DFT results

r2SCAN+rVV10 run on monoclinic KBN2H6 (P21) finished: mh* along b = 4.9 m0, effective mass of holes at 2° to the a-axis = 5.6 m0, effective hole mass along a direction tilted 2° from the normal to the a–b plane = 9.9 m0
r2SCAN+rVV10 run on SiO2(101) [P41212]/orthorhombic NdBO3(100), lattice match 2 finished: work of separation per unit area = 2.85 J/m^2, minimum interfacial distance = 1.64 Å, interfacial dipole = 2.31 eV
rVV10 run on triclinic C4H24Cl2N8NiO8Se4 (P-1) finished: mass per unit volume = 2.371 g cm⁻³, average distance from each atom to its closest neighbor = 1.270 Å, length of lattice vector a = 8.111 Å, lattice constant b = 8.820 Å, lattice parameter c = 8.910 Å, average of the 2 shortest interatomic distances from the Se site = 1.659 Å
r2SCAN+U run on orthorhombic CuMgPtO4 (Imma) finished: ΔE_hull = 30 meV atom⁻¹, mass per unit volume = 7.34 g cm⁻³, E_form (SOC) = -1.428 eV per atom
MACE-MPA-0 (machine-learned potential) run on HfZrIr2Co2Pb2 (P-4m2) finished: mean atomic volume = 17.3 Å³/atom
r2SCAN+rVV10 run on orthorhombic Y5In2Bi2 (Cmce) finished: mean Y Bader volume = 18.6 Å³, mean In Bader volume = 38.8 Å³, mean Bi Bader volume = 45.8 Å³
DFT-r2SCAN run on trigonal Ba2CaSn6 (P-3m1) finished: density of states at the Fermi energy = 0.51 per eV per atom
r2SCAN+rVV10 run on tetragonal CeP2Se6 (P42/m) finished: average electron effective mass = 32.00 m0
DFT-HSE06 run on CdZn7Se8 (F-43m), (110) surface, ending in CdZn3Se4 over Se, from the bulk band edges finished: conduction band minimum below the vacuum level = 4.02 eV
DFT-HSE06 run on tetragonal MgAg2MoSe4 (I-4) (remark: not the ground state) finished: incompressibility = 48 GPa
r2SCAN+rVV10 shifted to the HSE06 gap run on triclinic C24H12Br2O6 (P-1) finished: direct absorption onset at α = 1 μm⁻¹ = 4.57 eV, theoretical E_onset − Eg = 0.09 eV, direct absorption onset at α = 10 μm⁻¹ = 4.68 eV, α at 589 nm (direct transitions only) = 0.00 per μm, maximum theoretical PV efficiency for a 0.5-micrometer-thick absorber (direct absorption only) = 0.0 %
r2SCAN+rVV10 with HSE06 band edges run on C49 ZrSi2(010) contact on cubic NaCl(100) (remark: this method failed a lab check: a barrier's change between two metals on one substrate) finished: n-type Schottky barrier height = 1.46 eV, p-type Schottky barrier height = 5.23 eV